- Na6ClF(SO4)2 (sulphohalite, Fm-3m, 72 atoms per cell): volume of the conventional unit cell (lab-measured) 1021 Å³, or 14.19 Å³ per atom